Computed values

r2SCAN+U predicts that CuO<sub>6</sub>Pd<sub>3</sub> [Cmmm, orthorhombic] has a magnetic moment of 0.0 μB/atom.